DFT results

formula	symmetry	case	functional	result
Hf4Ag3PdCu4	I4mm	-	MACE-MPA-0 (machine-learned potential)	Voigt–Reuss–Hill shear modulus 42.69 GPa; aggregate Young's modulus Y (VRH) 115.3 GPa; highest Γ-point phonon frequency of the simulation cell 158.9 1/cm; formation energy referenced to the P4/mmm phases of HfPdCu and HfAgCu -7.736 meV/atom; Poisson's ratio (Voigt–Reuss–Hill average) 0.350; longitudinal acoustic velocity (polycrystalline average) 4.012 km s⁻¹
SrAu$_{4}$Te (strontium gold telluride)	No. 216	-	r2SCAN	closest Au–Au contact distance 2.85 Å; shortest Au–Te bond length 3.35 Å; shortest Sr–Au bond length 3.35 Å
Rb$_{3}$CrF$_{7}$ (rubidium chromium fluoride)	No. 127	-	r²SCAN+U	principal component of the electric field gradient at the chromium site -12.4 ×10²¹ V/m²; asymmetry parameter of the electric field gradient at Cr 0.09; unsigned quadrupole coupling constant (QCC) of Cr 45.0 MHz; maximum chromium nuclear quadrupole resonance (NQR) frequency 22.5 MHz
V₂ReS₆	#8	uniaxial [010] strain of +0.75%	r²SCAN+rVV10	V/N 17 Å3/atom